formula  symmetry  functional  cell volume (hexagonal axes, Z = 3) [Å³]
In2Ga5N6Sb  R3m  DFT-r2SCAN  625.7